{"compound": "hexagonal La6FeTe2", "space_group": "No. 189", "method": "r2SCAN+rVV10", "states at Fermi level with spin-orbit coupling [per eV per atom]": 0.90}
{"compound": "orthorhombic BeMgCdSSe2", "space_group": "No. 31", "system": "2 + 2 superlattice", "method": "mBJ", "remark": "doubtful", "hole mass (harmonic mean over directions) [m_e]": 0.633}